First-principles data

| crystal | symmetry | system | functional | remark | result |
|---|---|---|---|---|---|
| tetragonal YPO4 | - | substitutional Ca on the Y site | r2SCAN with HSE06 band edges | further charges may be stable | unpaired electrons (charge 0) 1; unpaired electrons (charge -1) 0.00 |
| rutile SnO2 | P42/mnm | Zn on Sn's site | r2SCAN with HSE06 band edges | - | unpaired electrons (charge +1) 1; unpaired electrons (charge 0) 0.00; unpaired electrons (charge -1) 1; unpaired electrons (charge -2) 0.00 |
| Cd2ZnS3 | Imm2 | Cd vacancy | r2SCAN with HSE06 band edges | further charges may be stable | unpaired electrons (charge +2) 0.00; unpaired electrons (charge -1) 1; unpaired electrons (charge -2) 0.00 |
| trigonal LiNbO3 | - | substitutional Co on the Nb site | r2SCAN with HSE06 band edges | further charges may be stable | unpaired electrons (charge +3) 1; unpaired electrons (charge +1) 3; unpaired electrons (charge 0) 2; unpaired electrons (charge -2) 0.00; unpaired electrons (charge -3) 3 |
| zircon-type BiVO4 | - | substitutional N on the O site | r2SCAN with HSE06 band edges | - | unpaired electrons (charge +1) 2; unpaired electrons (charge 0) 1; unpaired electrons (charge -1) 0.00 |
| ferroelectric orthorhombic HfO2 | - | Au interstitial | r2SCAN with HSE06 band edges | further charges may be stable | unpaired electrons (charge +4) 1; unpaired electrons (charge +3) 0.00; unpaired electrons (charge +1) 0.00; unpaired electrons (charge -1) 0.00 |
| ordered In0.25Al0.75N | Cm | In vacancy | r2SCAN with HSE06 band edges | - | unpaired electrons (charge -3) 0.00 |
| Ga3AlN4 | Pm | N on Ga's site, site 1b at 0.0 0.5 0.5 | r2SCAN with HSE06 band edges | further charges may be stable | unpaired electrons (charge +2) 0.00; unpaired electrons (charge +1) 1; unpaired electrons (charge 0) 0.00; unpaired electrons (charge -1) 1 |
| SrGa2Si2O8 | P2_1/c | Si vacancy, atomic position 4e: 0.45, 0.7, 0.06 | r2SCAN with HSE06 band edges | - | unpaired electrons (charge -4) 0.00 |
| Li2PdO2 | Immm | interstitial Li | r2SCAN with HSE06 band edges | further charges may be stable | unpaired electrons (charge +1) 0.00; unpaired electrons (charge 0) 1 |
| BaGa2Ge2O8 | P2_1/c | substitutional Si on the Ga site, atomic position 4e: 0.07, 0.69, 0.06 | r2SCAN with HSE06 band edges | - | unpaired electrons (charge +1) 0.00; unpaired electrons (charge 0) 1; unpaired electrons (charge -1) 0.00 |
| Mg3P2 | Ia-3 | Sc on Mg's site | r2SCAN with HSE06 band edges | further charges may be stable | unpaired electrons (charge +1) 0.00; unpaired electrons (charge 0) 1 |
| C14H10N6S4Zn | P21212 | H vacancy, site 4c at 0.22 0.22 0.93 | r2SCAN+rVV10 with HSE06 band edges | - | unpaired electrons (charge +1) 0.00; unpaired electrons (charge 0) 1; unpaired electrons (charge -1) 0.00 |
| Ag2TeO3 | P2_1/c | substitutional Sb on the Te site | r2SCAN with HSE06 band edges | - | unpaired electrons (charge 0) 1; unpaired electrons (charge -1) 0.00 |
| monoclinic AlNbO4 | C2/m | interstitial O | r2SCAN with HSE06 band edges | further charges may be stable | unpaired electrons (charge +2) 0.00; unpaired electrons (charge +1) 1; unpaired electrons (charge 0) 0.00; unpaired electrons (charge -2) 0.00 |
| Ba2ZnSi2O7 | C2/c | substitutional Al on the Si site | r2SCAN with HSE06 band edges | further charges may be stable | unpaired electrons (charge 0) 1; unpaired electrons (charge -1) 0.00 |